DFT results

We ran DFT-r2SCAN on ordered RuSe0.5S1.5 (#4) and found that its refractive index with the optical electric field at polar angle 47° from the z-axis and azimuthal angle 0° from the x-axis is 3.849, its refractive index for light polarized along the b axis is 3.868 and its refractive index with the optical electric field at polar angle 43° from the z-axis and azimuthal angle 180° from the x-axis is 3.898.
When La3CuSnS7 (#173) is calculated with DFT-r2SCAN, the refractive index for light polarized perpendicular to the c axis is 2.622 and the nc is 2.570.
When MgSnAsP (I212121) is calculated with DFT-r2SCAN, the refractive index for light polarized along the a axis is 2.941, the refractive index for light polarized along the b axis is 2.935 and the nc is 3.041.
We ran DFT-r2SCAN on Ag2B2SeS3 (C2) and found that its refractive index with the optical electric field at polar angle 81° from the z-axis and azimuthal angle 0° from the x-axis is 2.614, its refractive index for light polarized along the b axis is 2.724 and its refractive index with the optical electric field at polar angle 9° from the z-axis and azimuthal angle 180° from the x-axis is 2.832.
We ran r²SCAN and r²SCAN+rVV10 on MgGeF4 (#5) and found that its refractive index with the optical electric field at polar angle 77° from the z-axis and azimuthal angle 0° from the x-axis is 1.532, its refractive index with the optical electric field at polar angle 13° from the z-axis and azimuthal angle 180° from the x-axis is 1.542 and its refractive index for light polarized along the b axis is 1.580.
When dilithium peroxide (Li2O2) (#189) is calculated with DFT-r2SCAN, the refractive index for light polarized perpendicular to the c axis is 1.547 and the nc is 1.853.